DFT results

- LiCu3AgZn4 (space group Imm2): DFT-r2SCAN mean Cu–neighbor distance (12 nearest neighbors) 2.645 Å